DFT results

Sc$_3$Zn$_2$Si$_3$ in #63 by DFT (r2SCAN) → cell volume (Z = 4) 541.8 Å³
Li2TlBi in Fm-3m by r²SCAN+rVV10 → volume of the unit cell (16 atoms) 358.6 Å³